Simulation summary

* Cd4Mg2S3Se3 [P3m1]: DFT-r2SCAN unit cell volume 315.0 Å³, number of formula units Z 1
* Ba4Cu7Sc2AlO6 [I4/mmm]: DFT-r2SCAN unit cell volume 668.4 Å³, number of formula units Z 2
* Al3O4(OH) [P-1]: DFT-r2SCAN unit cell volume 435.2 Å³, number of formula units Z 6
* MgPtGa [P63/mmc]: DFT-r2SCAN unit cell volume 96.94 Å³, number of formula units Z 2, volume per atom 16.16 Å³
* Ta4WGeB2 [I4/mcm]: DFT-r2SCAN unit cell volume (32 atoms) 443.5 Å³
* AlCu [P63/mmc]: rVV10 unit cell volume 62.74 Å³, number of atoms in the cell 4
* AgCu2I4 [C2]: DFT-r2SCAN unit cell volume 454.2 Å³, number of atoms in the cell 14
* InGaAl2N4 [Pm]: DFT-HSE06 unit cell volume 94.24 Å³, number of formula units Z 1, volume per atom 11.78 Å³
* CsYSn4S10 [P-1]: r²SCAN+rVV10 unit cell volume (32 atoms) 872.6 Å³, volume per atom 27.27 Å³
* CaY2Au6 [I4/mmm]: DFT-r2SCAN unit cell volume 377.1 Å³, number of atoms in the cell 18
* AcSb2O4I [C2/m]: r²SCAN+rVV10 unit cell volume 326.6 Å³, number of formula units Z 2, volume per atom 20.41 Å³
* W4ReMo3Sn4 [Amm2]: DFT-r2SCAN unit cell volume (Z = 2) 445.1 Å³
* In4AlGaP3As3 [Cm]: DFT-PBEsol unit cell volume 598.2 Å³, number of atoms in the cell 24
* WO2F [C2/c]: r²SCAN+U unit cell volume (Z = 4) 236.6 Å³
* bct tin [I4/mmm]: DFT-PBEsol unit cell volume 52.87 Å³, number of atoms in the cell 2
* tin dioxide [C2]: CHGNet 0.3.0 (machine-learned potential) unit cell volume (24 atoms) 652.5 Å³
* Hg5ZnSe2Te4 [P3m1]: DFT (LDA) unit cell volume (12 atoms) 370.2 Å³
* BeZn3Te4 [P3m1]: DFT-PBEsol unit cell volume 211.5 Å³, number of atoms in the cell 8, volume per atom 26.43 Å³
* Ti2CrGe2 [P4/mbm]: DFT-r2SCAN unit cell volume (10 atoms) 155.3 Å³
* PbSnSe2 [R-3m]: MACE-MPA-0 (machine-learned potential) unit cell volume (hexagonal axes) 347.5 Å³, number of atoms in the cell 12
* Al3SbPAs [P3m1]: PET-OMAD-S (machine-learned potential) unit cell volume 143.5 Å³, number of atoms in the cell 6
* dichromium carbide [Pnnm]: DFT-r2SCAN unit cell volume 63.54 Å³, number of atoms in the cell 6
* TaNbW2 [Pmmm]: WC unit cell volume 66.21 Å³, number of formula units Z 1
* Ta2MoOs [Fm-3m]: DFT-r2SCAN unit cell volume (Z = 4) 259.0 Å³, volume per atom 16.19 Å³